DFT results

When ordered Y2Sn0.5Ge0.5Te (I-4m2, #119) is calculated with r2SCAN+rVV10, the nearest neighbours (Y–Ge) is 2.89 Å, the nearest neighbours (Y–Sn) is 3.01 Å and the nearest neighbours (Y–Te) is 3.05 Å.

We ran r2SCAN meta-GGA on Mg2CuZn3 (R-3m, #166) and found that its width of hyperbolic range is 0.00 eV and its mean interband ε2 from 800 to 2500 nm is 49.

When Y3Ag3HfTe8 (R-3m) is calculated with HSE06 hybrid DFT, the theoretical least direct gap is 1.24 eV, the theoretical band gap with spin-orbit coupling is 0.82 eV and the theoretical least direct gap with spin-orbit coupling is 0.95 eV.

We ran HSEsol on SbIn3Se6 (P2_1/m, #11) and found that its theoretical smallest direct gap is 1.625 eV.

We ran r2SCAN meta-GGA on ZnIrTaO6 (P4_2nm, #102) (at 300 K) and found that its lattice thermal conductivity within one 100 nm grain (a) is 3.9 W/(m K), its lattice thermal conductivity within one 100 nm grain (b) is 3.9 W/(m K) and its lattice thermal conductivity within one 100 nm grain (c) is 3.3 W/(m K).

We ran r2SCAN+U on LiFeAs2O7 (C2, #5) and found that its energy above hull is 0.0 meV/atom and its density is 4.19 g/cm³.

We ran PET-MAD-S 1.6 (machine-learned potential) on Au2GeSe3 (Imm2, #44) and found that its bulk modulus is 43 GPa.

When AgUBr5 (C2/c, #15) is calculated with r2SCAN+rVV10 shifted to the HSE06 gap, the onset of direct absorption at 1 per μm is 3.10 eV, the theoretical onset above band gap is 0.09 eV, the direct absorption at 589 nm is 0.00 per μm and the efficiency of an ideal solar cell 0.5 μm thick by direct absorption is 2.5 %.

When MgBe2Te3 (Cc, #9) is calculated with r2SCAN+rVV10 and r2SCAN (remark: signs depend on the cell's orientation), the piezoelectric stress coefficient (e31) is -0.04 C/m², the piezoelectric stress coefficient (e32) is -0.04 C/m², the piezoelectric stress coefficient (e33) is 0.01 C/m² and the piezoelectric stress coefficient (e35) is -0.02 C/m².

We ran DFT-LDA on LuAlCO (R-3m, #166) (remark: doubtful: it includes the strain energy of another functional's geometry) and found that its formation energy is -1.87 eV per atom.

When Ti6PtAu (Pm-3, #200) is calculated with r2SCAN meta-GGA, the field gradient Vzz (Ti) is 3.97 ×10²¹ V/m², the field gradient's asymmetry (Ti) is 0.52, the quadrupole coupling size (Ti) is 23.7 MHz and the highest NQR line (Ti) is 4.93 MHz.

When BaAg4 (Fmmm, #69) is calculated with r2SCAN meta-GGA, the colour CIELAB (L*) is 84, the colour CIELAB (a*) is -3, the colour CIELAB (b*) is -1 and the colour CIELAB (C*) is 4.

When a phosphorus dopant on a silicon site (PSi) in SiO2 (I-42d, #122) is calculated with r2SCAN with HSE06 band edges (remark: further charges may be stable), the zero phonon line (hole capture at charge -1) is 6.22 eV, the relaxation energy (hole capture at charge -1) is 1.94 eV, the mean phonon energy (hole capture at charge -1) is 80 meV, the lower bound on the Huang Rhys factor (hole capture at charge -1) is 24.1, the classical barrier to nonradiative capture (hole capture at charge -1) is 2.36 eV and the emission peak if radiative (hole capture at charge -1) is 4.28 eV.

When an indium dopant on a gallium site (InGa) in gallium-oxygen glass (40 at.% Ga and 60 at.% O) is calculated with HSE06 hybrid DFT (remark: this method missed its lab check; a learned potential made the glass; only 2 of 6 sites gave a value), the standard deviation over sites of the vertical level above valence band (charge -1 to -2) is 0.06 eV.

When ZrRu(111) (Pm-3m) grown on Sb2TeSe2(0001) (R3m) is calculated with r2SCAN+rVV10 (remark: this method failed a lab check: work of separation), the work of separation is 2.44 J/m².

When SrBi2Cu2O4Se2 (I4/mmm, #139) is calculated with HSE06 hybrid DFT, the theoretical band gap is 0.00 eV.